With PBEsol, we obtain for Mo5B2Si (I4/mcm) a cell volume V of 396.4 Å³ and a number of formula units Z of 4.

Calculations on the cobalt aluminum silicide Co2AlSi (Immm) with MACE-MPA-0 (machine-learned potential) yield a cell volume V of 86.72 Å³ and a number of atoms in the cell of 8.

Calculations on KNCO (R3m) with r2SCAN yield a cell volume V (hexagonal axes) of 237.7 Å³ and a number of atoms in the cell of 12.

With HSE06, we obtain for the Mg-La-Hf compound Mg3LaHf2 (P4/mmm) (remark: doubtful: it relaxed to a cell whose proportions differ from the given one's by over 8%) a cell volume V of 145.6 Å³, a number of atoms in the cell of 6 and a volume per atom of 24.27 Å³.

With r2SCAN, we obtain for ordered Mg0.8Zn0.2S0.8Te0.2 (Cm) a cell volume V of 476.5 Å³ and a number of atoms in the cell of 20.

Calculations on YCaSbTe (P4/mmm) with r2SCAN yield a cell volume V (Z = 1) of 124.0 Å³.

Calculations on TlCrS2 (R3m) with r2SCAN yield a cell volume V (hexagonal axes) of 248.8 Å³ and a number of atoms in the cell of 12.

Calculations on Ti2Ga2Al (P4/m) with r²SCAN+rVV10 yield a cell volume V (10 atoms) of 154.2 Å³ and a volume per atom of 15.42 Å³.

With PBEsol, we obtain for the Ta-W-Mo compound TaW2Mo (Immm) a cell volume V of 127.9 Å³ and a number of atoms in the cell of 8.

With rev-vdW-DF2, we obtain for HfPtSe4 (P-3m1) a cell volume V of 139.2 Å³ and a number of formula units Z of 1.

With r²SCAN+rVV10, we obtain for zinc-blende ZnO a cell volume V (Z = 4) of 93.52 Å³.

With r²SCAN+rVV10, we obtain for Y3SrTe3I2 (P3m1) a cell volume V of 300.1 Å³, a number of formula units Z of 1 and a volume per atom of 33.34 Å³.

Calculations on CsCl-type CdLu (Pm-3m) with MACE-MPA-0 (machine-learned potential) yield a cell volume V of 49.52 Å³, a number of atoms in the cell of 2 and a volume per atom of 24.76 Å³.

With PBEsol, we obtain for Ta5Nb3N6 (C2/m) a cell volume V of 325.3 Å³ and a number of formula units Z of 2.

With HSE12s, we obtain for VSiP (P4/nmm) a cell volume V of 76.73 Å³ and a number of atoms in the cell of 6.

Calculations on Pb3C2Ge (P3m1) with LDA yield a cell volume V (Z = 1) of 125.1 Å³.